Calculated properties

Formula & Space group & Method & avg. Bader charge (Sr) [e] & avg. Bader charge (Ca) [e] & avg. Bader charge (Cu) [e] & avg. Bader charge (O) [e] & avg. Bader charge (Cl) [e] \\
\hline
SrCaCuO2Cl2 & I4mm & r2SCAN+U & 1.60 & 1.60 & 1.09 & -1.33 & -0.82 \\